Calculated properties

compound & symmetry & case & method & remark & result \\
\hline
trigonal Cd₂Hg₂Ba₃As₄ & P3̄m1 & - & MACE-MPA-0 (machine-learned potential) & - & lowest optical phonon frequency at Γ (imaginary shown as negative) 26.42 cm^-1 \\
MgZr6Zn2 & C2/m & - & DFT (r2SCAN) & - & Zn quadrupolar coupling constant C_Q (absolute value) 9.02 MHz; highest ν_NQR(Zn) 2.39 MHz \\
tetragonal CdDy₂Ge₂ & P4/mbm & - & hybrid DFT (HSE06) & - & intrinsic Seebeck coefficient along the a axis at 300 K 6 μV/K; intrinsic Seebeck coefficient along the a axis at 600 K 13 μV/K; intrinsic Seebeck coefficient along the a axis at 900 K 22 μV/K; S_c (undoped, 300 K) -8 μV/K; S_c (undoped, 600 K) -15 μV/K; S_c (undoped, 900 K) -19 μV/K \\
Li4CuNF2 & Immm & - & DFT (PBEsol) & without LO-TO splitting & highest-frequency Γ mode without LO–TO splitting 944 cm^-1 \\
orthorhombic V₄YLa₃O₁₆ & C222 & - & DFT (r2SCAN) & - & rms vibrational amplitude of lanthanum along a single axis at T = 298 K 0.074 Å; rms vibrational amplitude of yttrium along a single axis at T = 298 K 0.077 Å; rms vibrational amplitude of vanadium along a single axis at T = 298 K 0.073 Å; rms vibrational amplitude of oxygen along a single axis at T = 298 K 0.103 Å \\
tetragonal SnO₂(100) covered by trigonal Sm₂O₂S(011̄1) & - & - & r2SCAN+rVV10 & - & interface separation energy 0.992 J m-2; shortest distance across the interface 2.04 Å; interface dipole potential step ΔV -1.49 eV \\
CaLa2Mg5 & I4/mmm & - & DFT (r2SCAN) & - & La 5d orbital occupancy per atom 2.9; barycentre of the filled part of the La 5d band referenced to the Fermi energy -1.05 eV; La 4f orbital occupancy per atom 0.1; barycentre of the filled part of the La 4f band referenced to the Fermi energy -0.58 eV \\
Ti2Fe4GaAl & P4/mmm & - & r2SCAN+SOC & - & m_orb(Fe) for M ∥ [1 1̄ 0] 0.027 μB \\
NbFeB4 & Pbam & - & DFT (r2SCAN) & - & ρλ product along the least favorable axis 23.3 ×10⁻¹⁶ Ω m² \\
Cu2Co(AsO4)2 & P-1 & - & r2SCAN+U and HSE06 & - & largest ω_LO among the polar modes 927 cm^-1 \\
tetragonal CdMgS₂ & P4̄m2 & - & DFT (r2SCAN) & - & ab-plane hole mass 1.1 m0; hole mass parallel to the c-axis 1.4 m0 \\
(311̄)-oriented monoclinic C₅H₅N₃S₃ surface & C2/c & - & r2SCAN+rVV10 & - & E_surf 0.2 J m-2 \\
triclinic Nb₂Te₄O₁₃ & P1̄ & - & hybrid DFT (HSE06) & - & calculated minimum direct band gap 3.95 eV \\
beta-PbO2 & P42/mnm & +2.4% biaxial strain in the (100) plane & vdW-DF3-opt1 & - & total energy per atom referenced to zero strain 5.687 meV per atom; average in-plane stress (tensile positive) 3.173 GPa \\
monoclinic CH₅ClNO₃PZn & P2₁/c & - & r2SCAN+rVV10 and r2SCAN & - & electron–LO-phonon coupling constant α_e 3.13; electron polaron binding energy 143 meV; effective mass of the electron polaron 1.4 m0; mean LO phonon frequency ω_LO 44 meV \\
orthorhombic In₂IrLa₃ & Cmmm & - & DFT (r2SCAN) & - & R at λ = 450 nm 53 %; R at λ = 550 nm 56 %; R at λ = 633 nm 59 %; R at λ = 650 nm 58 % \\
orthorhombic CoAsO₄ & Imma & - & r2SCAN+U & - & distance between the nearest arsenic and oxygen atoms 1.80 Å; distance between the nearest cobalt and oxygen atoms 1.91 Å \\
monoclinic Ru₂Ta₆Ti & C2/m & - & DFT (r2SCAN) & - & CIELAB lightness L* 82; CIE 1976 a* coordinate -2; CIE 1976 b* coordinate 2; CIELAB chroma C* 2 \\
orthorhombic ZrSc₂O & Cmmm & - & DFT (r2SCAN) & - & ρλ product along the least favorable axis 40.8 ×10⁻¹⁶ Ω m² \\
Ca4Nb2O9 & P21/c & (10-1) surface, ending in O over CaO2 & DFT (r2SCAN) & - & E_surf 1.4 J m-2 \\
monoclinic Ag₂Ba₃S₄ & C2/m & electrons & r2SCAN+SOC & - & highest power factor normalised by the relaxation time at 300 K 7.4 ×10¹⁰ W/(m K² s); highest power factor normalised by the relaxation time at 600 K 18 ×10¹⁰ W/(m K² s); highest power factor normalised by the relaxation time at 900 K 28 ×10¹⁰ W/(m K² s) \\
tetragonal Ga₂RhRuLa & I4̄m2 & - & DFT (r2SCAN) & - & formation enthalpy -0.7 eV atom⁻¹ \\
trigonal Co₂MnGe₂ & P3̄m1 & - & DFT (r2SCAN) & - & maximum atomic magnetic moment μ_max 3.35 μB; magnetisation μ_0M 0.00 T; abs((N_↑ − N_↓)/(N_↑ + N_↓)) at E_F 0.00 %; energy change from FM to the most stable non-FM ordering -31 meV per magnetic atom \\
orthorhombic BiCa₃P & Pnma & holes & r2SCAN+SOC & The undoped crystal's own electrons and holes change the coefficient by 10 μV/K or more up to 10¹⁸ per cm³ at 900 K, and the second set's often at heavier doping and lower temperature too. Those values hang on the gap, and on giving electrons and holes the same relaxation time. r2SCAN usually makes a gap too narrow & Seebeck coefficient at 600 K and a carrier concentration of 1e+18 cm⁻³ 543 μV/K; Seebeck coefficient at 600 K and a carrier concentration of 1e+19 cm⁻³ 350 μV/K; Seebeck coefficient at 600 K and a carrier concentration of 1e+20 cm⁻³ 184 μV/K; Seebeck coefficient at 600 K and a carrier concentration of 1e+21 cm⁻³ 58 μV/K \\
amorphous 60.8ZrO₂-26.6Ta₂O₅-12.7HfO₂ (mol%) & - & - & r2SCAN+rVV10 & a learned potential made the glass; this method failed its lab check; its conductivities tend to be low & Allen-Feldman thermal conductivity at 100 K 0.421 W/m-K; Allen-Feldman thermal conductivity at 150 K 0.594 W/m-K; Allen-Feldman thermal conductivity at 200 K 0.722 W/m-K; Allen-Feldman thermal conductivity at 250 K 0.816 W/m-K; Allen-Feldman thermal conductivity at 400 K 0.969 W/m-K; Allen-Feldman thermal conductivity at 500 K 1.02 W/m-K \\
orthorhombic Na₃B₂₀ & Cmmm & - & DFT (r2SCAN) & - & bulk modulus B 150 GPa \\
NiAsS & P213 & - & hybrid DFT (HSE06) & - & magnitude of the largest Ni magnetic moment within atomic spheres 1.05 μB \\
NbNi2 & Cmcm & +1.6% biaxial strain in the (001) plane & hybrid DFT (HSE06) & - & lowest optical phonon frequency at Γ (imaginary shown as negative) 25.63 cm^-1 \\
ScCo2Al & Pmma & - & DFT (r2SCAN) & - & site-resolved magnetic moment (Sc) -0.16 μB \\
monoclinic Pt₄Sc₇La₃ & C2/m & - & DFT (r2SCAN) & - & density of states at the Fermi level 1.07 per eV per atom \\
monoclinic HgCu₂GeTeS₃ & Cm & holes & r2SCAN+SOC & The undoped crystal's own electrons and holes change the coefficient by 10 μV/K or more up to 10¹⁸ per cm³ at 300 K, up to 10¹⁹ at 600 K and up to 10²⁰ at 900 K, and the second set's often at heavier doping and lower temperature too. Those values, of which some even have their sign reversed, hang on the gap, and on giving electrons and holes the same relaxation time. r2SCAN usually makes a gap too narrow. HSE06 gives these bands a gap of 0.80 eV & Seebeck coefficient at 300 K and a carrier concentration of 1e+18 cm⁻³ 422 μV/K; Seebeck coefficient at 300 K and a carrier concentration of 1e+19 cm⁻³ 349 μV/K; Seebeck coefficient at 300 K and a carrier concentration of 1e+20 cm⁻³ 196 μV/K; Seebeck coefficient at 300 K and a carrier concentration of 1e+21 cm⁻³ 73 μV/K \\
LiNbO3-type ReLiO₃ & - & - & DFT (r2SCAN) & - & magnetic moment 0.0 μB per atom \\